At the r²SCAN+rVV10 level, KTl2BSe3 (P2_1/m) shows an electron effective mass of 0.54 mₑ.